According to r2SCAN, Sc5Fe2Au (space group I4/mcm) has a volume of the conventional unit cell of 635.5 Å³ and a number of atoms in the cell of 32. According to PET-OMAD-S+D3(BJ) (machine-learned potential), Sn3Ge3N8 (space group P-6) has a volume of the conventional unit cell of 191.6 Å³, a number of atoms in the cell of 14 and a volume per atom of 13.69 Å³. At the TM level, RhAl (space group R-3m) shows a unit-cell volume (hexagonal axes, Z = 3) of 78.96 Å³ and a volume per atom of 13.16 Å³. According to r2SCAN, CuTcN2 (space group P-6m2) has a unit-cell volume of 42.08 Å³ and a number of formula units Z of 1. According to r2SCAN+rVV10, AlReCl8 (space group Cmcm) has a unit cell volume (Z = 4) of 1031 Å³. At the r2SCAN level, In2AlP3 (space group I-4m2) shows a unit cell volume (Z = 2) of 286.3 Å³. According to SevenNet-0+D3(BJ) (machine-learned potential), cesium borohydride (space group F-43m, no. 216) has a volume of the unit cell of 378.6 Å³, a number of atoms in the cell of 24 and a volume per atom of 15.77 Å³. At the PET-OMat-S+D3(BJ) (machine-learned potential) level, WMoSe2S2 (space group P1, no. 1) shows a unit cell volume (12 atoms) of 224.1 Å³.